DFT results

Sr8PdAg2 (C2/m) | r²SCAN | plasma energy 2.18 eV | root mean square (RMS) electron velocity on the Fermi surface 3.30 ×10⁵ m/s | bulk resistivity × electron mean free path 37.0 ×10⁻¹⁶ Ω m² | minimum plasma energy ħω_p 1.83 eV | plasma frequency along the direction where it is highest 2.49 eV | ρλ product along the best axis 30.0 ×10⁻¹⁶ Ω m²
CsRb2K3F6 (C2/m, No. 12) | r²SCAN | formation energy -2.88 eV atom⁻¹
La3IO8 (Cmcm) | r²SCAN | convex hull distance ΔE_hull 0.0 meV atom⁻¹ | cohesive energy of the solid 5.60 eV atom⁻¹ | calculated density 6.50 g/cc | SOC-corrected formation energy -2.613 eV atom⁻¹
RbLi2VSe4 (I-42m) | r²SCAN+rVV10 shifted to the HSE06 gap | n(0) 2.47 | high-frequency dielectric constant 6.12 | refractive index at 589 nm 3.18 | double refraction at long wavelengths 0.040 | birefringence value (Δn) at λ = 589 nm 0.017 | photon energy hν at the 1 per micron onset of direct absorption 1.85 eV
CuS2 (Pa-3, No. 205) | r²SCAN+rVV10 | mean net atomic charge of Cu from Bader analysis 0.68 e | mean net atomic charge of S from Bader analysis -0.34 e
KHIF (Cm) | HSE | calculated smallest direct gap 5.27 eV | calculated SOC-corrected band gap 4.95 eV | calculated minimum direct band gap with spin-orbit coupling 4.95 eV
Hg6S3Se2Te (P3m1), on the lattice of Cd6S3Se2Te | HSE | calculated bandgap energy 0.00 eV
AlH2P3O10 (P21/c, No. 14) | r²SCAN | mean net atomic charge of Al from Bader analysis 2.63 e | mean net atomic charge of H from Bader analysis 0.67 e | mean net atomic charge of P from Bader analysis 3.90 e | mean net atomic charge of O from Bader analysis -1.57 e
LaMn2SiN (Cmcm, No. 63) | r²SCAN | C11 185 GPa | C12 44.6 GPa | C13 76.6 GPa | C22 193 GPa | C23 32.2 GPa | C33 184 GPa
La3BeAlS7 (P63, No. 173), Be on the Al site (Be(Al)) | r²SCAN with HSE06 band edges | number of unpaired spins in charge state +1 0.00 | number of unpaired spins in charge state 0 1 | number of unpaired spins in charge state -1 0.00
Y2Zn6Ge3 (P-62m, No. 189) | r²SCAN | average interband ε₂ between 800 and 2500 nm 18
BaIn4 (P-1, No. 2) | r²SCAN | average Bader volume of Ba 28.8 Å3 | average Bader volume of In 30.2 Å3
crystalline HfZrN2 on amorphous HfSiO4 with 2 O/nm² between them | r²SCAN (remark: a learned potential made the glass; this method failed its lab check) | WF_eff 3.888 eV
Ta2VC3 (C2/m) | r²SCAN | shear elastic modulus 219 GPa | E-modulus 527 GPa | lateral contraction ratio ν 0.20 | calculated density 11.8 g/cc | hydrostatic bulk modulus 296 GPa | universal anisotropy index (5G_V/G_R + K_V/K_R − 6) 0.07
Ta2CdCl6 (C2/m, No. 12) | LDA (remark: doubtful) | density of states N(E) averaged over approximately E_F ± 0.2 eV 0.345 states/eV per atom
Mg2Sn3Se5S3 (P213, No. 198) | r²SCAN+rVV10 | calculated density 4.75 g/cc | decomposition energy ΔE_d (compound minus competing phases) 53 meV atom⁻¹ | cohesive energy of the solid 3.61 eV atom⁻¹